First-principles data

Q: What does r2SCAN give for Y2RhSi2 [C2/m]?
A: The constant-volume heat capacity at 50 K is 26.5 J/(mol K), the constant-volume heat capacity at 100 K is 69.0 J/(mol K), the constant-volume heat capacity at 200 K is 104.0 J/(mol K), the constant-volume heat capacity at 298 K is 114.5 J/(mol K), the constant-volume heat capacity at 600 K is 122.0 J/(mol K) and the constant-volume heat capacity at 1000 K is 123.5 J/(mol K).

Task: estimate the r2SCAN+rVV10 result for ordered BaSe0.25S0.75 [Cmmm].
Answer: constant-volume heat capacity at 50 K 21.6 J/(mol K), constant-volume heat capacity at 100 K 38.0 J/(mol K), constant-volume heat capacity at 200 K 46.2 J/(mol K), constant-volume heat capacity at 298 K 48.2 J/(mol K), constant-volume heat capacity at 600 K 49.4 J/(mol K) and constant-volume heat capacity at 1000 K 49.8 J/(mol K)

Task: estimate the r2SCAN result for Ba3Cu3Sc4O12 [I4/mcm].
Answer: constant-volume heat capacity at 50 K 86 J/(mol K), constant-volume heat capacity at 100 K 205 J/(mol K), constant-volume heat capacity at 200 K 370 J/(mol K), constant-volume heat capacity at 298 K 447 J/(mol K), constant-volume heat capacity at 600 K 519 J/(mol K) and constant-volume heat capacity at 1000 K 537 J/(mol K)

Q: What does r2SCAN give for LiSr2Fe2N3 [C2/c]?
A: The constant-volume heat capacity at 50 K is 29.6 J/(mol K), the constant-volume heat capacity at 100 K is 78.4 J/(mol K), the constant-volume heat capacity at 200 K is 134.4 J/(mol K), the constant-volume heat capacity at 298 K is 161.6 J/(mol K), the constant-volume heat capacity at 600 K is 188.0 J/(mol K) and the constant-volume heat capacity at 1000 K is 195.2 J/(mol K).

Q: What does r2SCAN+U give for CaZnCoF6 [P-31c]?
A: The constant-volume heat capacity at 50 K is 35.1 J/(mol K), the constant-volume heat capacity at 100 K is 94.5 J/(mol K), the constant-volume heat capacity at 200 K is 167.4 J/(mol K), the constant-volume heat capacity at 298 K is 194.4 J/(mol K), the constant-volume heat capacity at 600 K is 216.0 J/(mol K) and the constant-volume heat capacity at 1000 K is 221.4 J/(mol K).

Q: What does r2SCAN give for CaRu2Ge2 [I4/mmm]?
A: The constant-volume heat capacity at 50 K is 28.0 J/(mol K), the constant-volume heat capacity at 100 K is 72.5 J/(mol K), the constant-volume heat capacity at 200 K is 106.5 J/(mol K), the constant-volume heat capacity at 298 K is 116.0 J/(mol K), the constant-volume heat capacity at 600 K is 122.5 J/(mol K) and the constant-volume heat capacity at 1000 K is 124.0 J/(mol K).

Task: estimate the r2SCAN result for lithium nitrate (LiNO3) [R-3c].
Answer: constant-volume heat capacity at 50 K 10.5 J/(mol K), constant-volume heat capacity at 100 K 36.0 J/(mol K), constant-volume heat capacity at 200 K 63.5 J/(mol K), constant-volume heat capacity at 298 K 78.5 J/(mol K), constant-volume heat capacity at 600 K 103.5 J/(mol K) and constant-volume heat capacity at 1000 K 115.5 J/(mol K)
In experiments on LiNO3 (R-3c), the heat capacity is 83.3 J/(mol K) (298 K).

Task: estimate the r2SCAN result for BaSiTeO6 [P312].
Answer: constant-volume heat capacity at 50 K 26.1 J/(mol K), constant-volume heat capacity at 100 K 58.5 J/(mol K), constant-volume heat capacity at 200 K 116.1 J/(mol K), constant-volume heat capacity at 298 K 155.7 J/(mol K), constant-volume heat capacity at 600 K 201.6 J/(mol K) and constant-volume heat capacity at 1000 K 216.0 J/(mol K)

Task: estimate the r2SCAN result for Sr2CuO2F2 [I4/mmm].
Answer: constant-volume heat capacity at 50 K 24.5 J/(mol K), constant-volume heat capacity at 100 K 76.3 J/(mol K), constant-volume heat capacity at 200 K 133.7 J/(mol K), constant-volume heat capacity at 298 K 153.3 J/(mol K), constant-volume heat capacity at 600 K 168.7 J/(mol K) and constant-volume heat capacity at 1000 K 172.2 J/(mol K)

Q: What does r2SCAN give for KNaS [Pnma]?
A: The constant-volume heat capacity at 50 K is 23.1 J/(mol K), the constant-volume heat capacity at 100 K is 51.0 J/(mol K), the constant-volume heat capacity at 200 K is 67.2 J/(mol K), the constant-volume heat capacity at 298 K is 71.4 J/(mol K), the constant-volume heat capacity at 600 K is 73.8 J/(mol K) and the constant-volume heat capacity at 1000 K is 74.4 J/(mol K).

Q: What does r2SCAN give for Zn2GaO2N [Cmc21]?
A: The constant-volume heat capacity at 50 K is 19.2 J/(mol K), the constant-volume heat capacity at 100 K is 49.8 J/(mol K), the constant-volume heat capacity at 200 K is 91.8 J/(mol K), the constant-volume heat capacity at 298 K is 115.2 J/(mol K), the constant-volume heat capacity at 600 K is 139.2 J/(mol K) and the constant-volume heat capacity at 1000 K is 145.8 J/(mol K).

Task: estimate the r2SCAN+rVV10 result for ordered InSb0.125As0.875 [F-43m].
Answer: constant-volume heat capacity at 50 K 19.2 J/(mol K), constant-volume heat capacity at 100 K 34.6 J/(mol K), constant-volume heat capacity at 200 K 45.0 J/(mol K), constant-volume heat capacity at 298 K 47.6 J/(mol K), constant-volume heat capacity at 600 K 49.2 J/(mol K) and constant-volume heat capacity at 1000 K 49.6 J/(mol K)

Task: estimate the r2SCAN+rVV10 result for Rb2SnSbH [P21/m].
Answer: constant-volume heat capacity at 50 K 66.5 J/(mol K), constant-volume heat capacity at 100 K 88.5 J/(mol K), constant-volume heat capacity at 200 K 101.5 J/(mol K), constant-volume heat capacity at 298 K 108.0 J/(mol K), constant-volume heat capacity at 600 K 117.0 J/(mol K) and constant-volume heat capacity at 1000 K 121.5 J/(mol K)

Task: estimate the r2SCAN+U+rVV10 result for Cs3MnI5 [I4/mcm].
Answer: constant-volume heat capacity at 50 K 166.5 J/(mol K), constant-volume heat capacity at 100 K 202.5 J/(mol K), constant-volume heat capacity at 200 K 217.8 J/(mol K), constant-volume heat capacity at 298 K 221.4 J/(mol K), constant-volume heat capacity at 600 K 224.1 J/(mol K) and constant-volume heat capacity at 1000 K 224.1 J/(mol K)

Q: What does r2SCAN+U give for YVF7 [P21/c]?
A: The constant-volume heat capacity at 50 K is 33.3 J/(mol K), the constant-volume heat capacity at 100 K is 90.0 J/(mol K), the constant-volume heat capacity at 200 K is 155.7 J/(mol K), the constant-volume heat capacity at 298 K is 185.4 J/(mol K), the constant-volume heat capacity at 600 K is 212.4 J/(mol K) and the constant-volume heat capacity at 1000 K is 220.5 J/(mol K).

Q: What does r2SCAN+rVV10 give for C8H10MnN12 [P-1]?
A: The constant-volume heat capacity at 50 K is 74 J/(mol K), the constant-volume heat capacity at 100 K is 155 J/(mol K), the constant-volume heat capacity at 200 K is 251 J/(mol K), the constant-volume heat capacity at 298 K is 332 J/(mol K), the constant-volume heat capacity at 600 K is 508 J/(mol K) and the constant-volume heat capacity at 1000 K is 620 J/(mol K).

Task: estimate the r2SCAN result for CuGaSiSe4 [I-4].
Answer: constant-volume heat capacity at 50 K 56.0 J/(mol K), constant-volume heat capacity at 100 K 107.1 J/(mol K), constant-volume heat capacity at 200 K 147.7 J/(mol K), constant-volume heat capacity at 298 K 161.0 J/(mol K), constant-volume heat capacity at 600 K 170.8 J/(mol K) and constant-volume heat capacity at 1000 K 172.9 J/(mol K)

Q: What does r2SCAN+rVV10 give for talc-1A (Mg3Si4O10(OH)2)?
A: The constant-volume heat capacity at 50 K is 21 J/(mol K), the constant-volume heat capacity at 100 K is 88 J/(mol K), the constant-volume heat capacity at 200 K is 229 J/(mol K), the constant-volume heat capacity at 298 K is 319 J/(mol K), the constant-volume heat capacity at 600 K is 437 J/(mol K) and the constant-volume heat capacity at 1000 K is 481 J/(mol K).
When Mg3Si4O10(OH)2 (P-1) is measured, the heat capacity is 330 J/(mol K) (talc, 273 to 373 K, mean over range).

Q: What does r2SCAN+U give for Cs2CoSiO4 [Cmc21]?
A: The constant-volume heat capacity at 50 K is 56.0 J/(mol K), the constant-volume heat capacity at 100 K is 92.0 J/(mol K), the constant-volume heat capacity at 200 K is 132.0 J/(mol K), the constant-volume heat capacity at 298 K is 155.2 J/(mol K), the constant-volume heat capacity at 600 K is 184.0 J/(mol K) and the constant-volume heat capacity at 1000 K is 193.6 J/(mol K).

Task: estimate the r2SCAN result for Zn2SnSiAs4 [I-42m].
Answer: constant-volume heat capacity at 50 K 56.8 J/(mol K), constant-volume heat capacity at 100 K 117.6 J/(mol K), constant-volume heat capacity at 200 K 168.8 J/(mol K), constant-volume heat capacity at 298 K 184.0 J/(mol K), constant-volume heat capacity at 600 K 195.2 J/(mol K) and constant-volume heat capacity at 1000 K 198.4 J/(mol K)

Q: What does r2SCAN give for CeHf7O16 [P-1]?
A: The constant-volume heat capacity at 50 K is 70 J/(mol K), the constant-volume heat capacity at 100 K is 187 J/(mol K), the constant-volume heat capacity at 200 K is 362 J/(mol K), the constant-volume heat capacity at 298 K is 458 J/(mol K), the constant-volume heat capacity at 600 K is 554 J/(mol K) and the constant-volume heat capacity at 1000 K is 583 J/(mol K).

Q: What does r2SCAN+rVV10 give for YInS3 [P21/m]?
A: The constant-volume heat capacity at 50 K is 36.0 J/(mol K), the constant-volume heat capacity at 100 K is 71.5 J/(mol K), the constant-volume heat capacity at 200 K is 104.0 J/(mol K), the constant-volume heat capacity at 298 K is 114.5 J/(mol K), the constant-volume heat capacity at 600 K is 122.0 J/(mol K) and the constant-volume heat capacity at 1000 K is 123.5 J/(mol K).

Q: What does r2SCAN+rVV10 give for Ag2SnTeS2 [Cmc21]?
A: The constant-volume heat capacity at 50 K is 68.4 J/(mol K), the constant-volume heat capacity at 100 K is 105.0 J/(mol K), the constant-volume heat capacity at 200 K is 133.2 J/(mol K), the constant-volume heat capacity at 298 K is 141.6 J/(mol K), the constant-volume heat capacity at 600 K is 147.6 J/(mol K) and the constant-volume heat capacity at 1000 K is 148.8 J/(mol K).

Q: What does r2SCAN+U give for LaCoSeO6 [P312]?
A: The constant-volume heat capacity at 50 K is 22.5 J/(mol K), the constant-volume heat capacity at 100 K is 55.8 J/(mol K), the constant-volume heat capacity at 200 K is 118.8 J/(mol K), the constant-volume heat capacity at 298 K is 159.3 J/(mol K), the constant-volume heat capacity at 600 K is 204.3 J/(mol K) and the constant-volume heat capacity at 1000 K is 216.9 J/(mol K).

Task: estimate the r2SCAN result for Ba2Cu(PO4)2 [C2/m].
Answer: constant-volume heat capacity at 50 K 52 J/(mol K), constant-volume heat capacity at 100 K 114 J/(mol K), constant-volume heat capacity at 200 K 185 J/(mol K), constant-volume heat capacity at 298 K 226 J/(mol K), constant-volume heat capacity at 600 K 286 J/(mol K) and constant-volume heat capacity at 1000 K 309 J/(mol K)

Task: estimate the r2SCAN result for Hf2RuPdSb2 [I-42d].
Answer: constant-volume heat capacity at 50 K 46.2 J/(mol K), constant-volume heat capacity at 100 K 102.6 J/(mol K), constant-volume heat capacity at 200 K 135.0 J/(mol K), constant-volume heat capacity at 298 K 142.8 J/(mol K), constant-volume heat capacity at 600 K 148.2 J/(mol K) and constant-volume heat capacity at 1000 K 148.8 J/(mol K)

Task: estimate the r2SCAN result for lanthanum pyrosilicate (La2Si2O7) [P21/c].
Answer: constant-volume heat capacity at 50 K 40 J/(mol K), constant-volume heat capacity at 100 K 89 J/(mol K), constant-volume heat capacity at 200 K 155 J/(mol K), constant-volume heat capacity at 298 K 195 J/(mol K), constant-volume heat capacity at 600 K 245 J/(mol K) and constant-volume heat capacity at 1000 K 263 J/(mol K)

Q: What does r2SCAN+rVV10 give for 3R-niobium(IV) sulfide (NbS2)?
A: The constant-volume heat capacity at 50 K is 9.9 J/(mol K), the constant-volume heat capacity at 100 K is 30.6 J/(mol K), the constant-volume heat capacity at 200 K is 56.4 J/(mol K), the constant-volume heat capacity at 298 K is 65.4 J/(mol K), the constant-volume heat capacity at 600 K is 72.3 J/(mol K) and the constant-volume heat capacity at 1000 K is 73.8 J/(mol K).

Q: What does r2SCAN give for KSCN [Pbcm]?
A: The constant-volume heat capacity at 50 K is 32.0 J/(mol K), the constant-volume heat capacity at 100 K is 54.4 J/(mol K), the constant-volume heat capacity at 200 K is 70.0 J/(mol K), the constant-volume heat capacity at 298 K is 78.0 J/(mol K), the constant-volume heat capacity at 600 K is 88.4 J/(mol K) and the constant-volume heat capacity at 1000 K is 94.0 J/(mol K).
In the lab, KSCN (Pbcm) shows a heat capacity of 88.5 J/(mol K) (298 K).

Q: What does r2SCAN+U+rVV10 give for saltonseaite (K3NaMnCl6) [R-3c]?
A: The constant-volume heat capacity at 50 K is 100 J/(mol K), the constant-volume heat capacity at 100 K is 197 J/(mol K), the constant-volume heat capacity at 200 K is 251 J/(mol K), the constant-volume heat capacity at 298 K is 263 J/(mol K), the constant-volume heat capacity at 600 K is 272 J/(mol K) and the constant-volume heat capacity at 1000 K is 273 J/(mol K).

Task: estimate the r2SCAN result for Sc6SeO12 [R-3].
Answer: constant-volume heat capacity at 50 K 25 J/(mol K), constant-volume heat capacity at 100 K 108 J/(mol K), constant-volume heat capacity at 200 K 262 J/(mol K), constant-volume heat capacity at 298 K 348 J/(mol K), constant-volume heat capacity at 600 K 435 J/(mol K) and constant-volume heat capacity at 1000 K 460 J/(mol K)

Task: estimate the r2SCAN+U result for Cs2V5O13 [I4mm].
Answer: constant-volume heat capacity at 50 K 114 J/(mol K), constant-volume heat capacity at 100 K 200 J/(mol K), constant-volume heat capacity at 200 K 310 J/(mol K), constant-volume heat capacity at 298 K 370 J/(mol K), constant-volume heat capacity at 600 K 450 J/(mol K) and constant-volume heat capacity at 1000 K 480 J/(mol K)